Calculated properties

Task: estimate the DFT-r2SCAN result for Mg5Sn3 (space group #65).
Answer: NN Mg–Sn separation 2.84 angstrom